Simulation summary

1. Imma Zn2SnO4(101) [spinel (111)] with a P63/mmc Er(0001) overlayer: r2SCAN+rVV10 shortest distance across the interface 2.13 Å, interface dipole (ID) 0.280 eV
2. AgP3Se6 (space group C2): HSE06 hybrid DFT ε_inf 9.20, refractive index n 3.03, double refraction 0.893, below-gap reflectance 0.254, clamped-ion polarisability 41.8 Å³ per formula unit
3. Na2ScSbSe4 (space group P2/m): revTPSS (remark: doubtful) effective mass of electrons 0.33 m_e
4. Ba4SrAu2O8 (space group I4/mmm): r2SCAN meta-GGA electric field gradient Vzz at Ba 15.2 ×10²¹ V/m², quadrupole asymmetry parameter for barium 0.48, Ba quadrupolar coupling magnitude 87.0 MHz, maximum barium nuclear quadrupole resonance (NQR) frequency 45.1 MHz, electric field gradient Vzz at Sr -1.93 ×10²¹ V/m², quadrupole asymmetry parameter for strontium 0.00
5. MgIn2Te4 (magnesium indium telluride) (space group P-42m): r2SCAN+rVV10 mean Bader charge on magnesium atoms 1.59 e, mean Bader charge on indium atoms 0.82 e, mean Bader charge on tellurium atoms -0.81 e
6. Mg3Ga2Br8 (space group C2/m): r2SCAN+rVV10 volume 29.3 Å3/atom
7. MgNiCo3O8 (space group R-3m): r2SCAN+U (remark: without LO-TO splitting) highest optical phonon frequency at Γ 639 1/cm
8. RhPd3Pt3 (space group R-3): r2SCAN meta-GGA plasma frequency 4.84 eV, root-mean-square Fermi velocity 3.39 ×10⁵ m/s, interconnect figure of merit ρλ 8.83 ×10⁻¹⁶ Ω m², minimum unscreened plasma frequency 4.82 eV, largest intraband plasma frequency 4.88 eV, ρλ product along the best axis 8.39 ×10⁻¹⁶ Ω m²
9. Mg2Cd3S4Se (space group Imm2), biaxial ε∥ = -0.75%, (001) plane: r2SCAN-L theoretical band gap 1.89 eV
10. AgAlSe2 (silver aluminium diselenide) (space group R-3m): RPA@r2SCAN ΔHf -0.69 eV atom⁻¹
11. (10-11) Rh2Pd3 surface (space group R-3m), d_slab = 9.4 Å: r2SCAN meta-GGA theoretical band gap 0.00 eV
12. Al2Ti2O7 (space group C2/c), +2.25% uniaxial strain along [001], other dimensions held: DFT (PBEsol) effective mass of electrons 2.29 m_e